DFT results

Compound  Symmetry  Theory  Result
K₂TcI₄Cl₂  C2/m  r2SCAN+rVV10  sizes of spin moments (with spin-orbit coupling, Tc) 2.07 μB
NiHfAsO₆  P4₂nm  r2SCAN+U  sizes of spin moments (with spin-orbit coupling, Ni) 1.17 μB; net spin moment (with spin-orbit coupling) 1.00 μB per formula unit
K2AgNpCl8  P2/m  r2SCAN+U  sizes of spin moments (with spin-orbit coupling, Ag) 0.38 μB; sizes of spin moments (with spin-orbit coupling, Np) 2.70 μB; net spin moment (with spin-orbit coupling) 1.88 μB per formula unit
HfCo₂Al₅  I4/mmm  r2SCAN meta-GGA  sizes of spin moments (with spin-orbit coupling, Co) 0.29 μB; net spin moment (with spin-orbit coupling) 0.47 μB per formula unit
Ag₂HfF₇  C2/c  r2SCAN meta-GGA  sizes of spin moments (with spin-orbit coupling, Ag) 0.31 μB; net spin moment (with spin-orbit coupling) 0.98 μB per formula unit
AuSb₂Xe₂F₁₂  P-1  r2SCAN+rVV10  sizes of spin moments (with spin-orbit coupling, Au) 0.48 μB
PdCrTe6  P-1  r2SCAN+rVV10  sizes of spin moments (with spin-orbit coupling, Cr) 2.80 μB
CsFePaO₅  C2/c  r2SCAN+U  sizes of spin moments (with spin-orbit coupling, Fe) 3.18 μB
MnIrBr6  P-31m  r2SCAN+U+rVV10  sizes of spin moments (with spin-orbit coupling, Mn) 4.38 μB; sizes of spin moments (with spin-orbit coupling, Ir) 0.29 μB; net spin moment (with spin-orbit coupling) 4.11 μB per formula unit
double perovskite Ba₂NiOsO₆  -  r2SCAN+U  sizes of spin moments (with spin-orbit coupling, Ni) 1.75 μB; sizes of spin moments (with spin-orbit coupling, Os) 0.87 μB; net spin moment (with spin-orbit coupling) 3.91 μB per formula unit
ZrTaO₄  I4₁md  r2SCAN meta-GGA  sizes of spin moments (with spin-orbit coupling, Ta) 0.22 μB
NiPt₆Ag  P4/mmm  r2SCAN meta-GGA  sizes of spin moments (with spin-orbit coupling, Ni) 1.06 μB
CaPuBr₄  C2/m  r2SCAN+rVV10  sizes of spin moments (with spin-orbit coupling, Pu) 5.30 μB; net spin moment (with spin-orbit coupling) 5.87 μB per formula unit
BaYSn  P4/nmm  r2SCAN meta-GGA  sizes of spin moments (with spin-orbit coupling, Y) 0.35 μB
FeRh₃Ir₁₂  P4/mmm  r2SCAN meta-GGA  sizes of spin moments (with spin-orbit coupling, Fe) 3.20 μB
MgPuI₆  P-31m  r2SCAN+rVV10  sizes of spin moments (with spin-orbit coupling, Pu) 4.10 μB
PbMgMnCl₆  P-31c  r2SCAN+U+rVV10  sizes of spin moments (with spin-orbit coupling, Mn) 4.49 μB
Ni₂VTe₂Se  P2₁/m  r2SCAN+rVV10  sizes of spin moments (with spin-orbit coupling, V) 1.22 μB
NiRh₂Te₄  C2/m  r2SCAN meta-GGA  sizes of spin moments (with spin-orbit coupling, Ni) 0.53 μB
Ca₃IrO₆  R-3  r2SCAN meta-GGA  sizes of spin moments (with spin-orbit coupling, Ir) 1.13 μB; sizes of spin moments (with spin-orbit coupling, O) 0.16 μB
CsCoSbCl6  P312  r2SCAN+U+rVV10  sizes of spin moments (with spin-orbit coupling, Co) 2.68 μB; net spin moment (with spin-orbit coupling) 3.00 μB per formula unit
YbAcS₃  Cmcm  r2SCAN meta-GGA  sizes of spin moments (with spin-orbit coupling, Yb) 0.66 μB
Hf₃FeRu₄  P4/mmm  r2SCAN meta-GGA  sizes of spin moments (with spin-orbit coupling, Fe) 3.46 μB; net spin moment (with spin-orbit coupling) 4.55 μB per formula unit
Ni₃Pt₂  R-3m  r2SCAN meta-GGA  sizes of spin moments (with spin-orbit coupling, Pt) 0.19 μB; net spin moment (with spin-orbit coupling) 2.93 μB per formula unit